Simulation summary

FeMn [R3̄m, no. 166] / MEAM (force field) (remark: not the ground state) / energy relative to the Pmma structure 21.43 meV/atom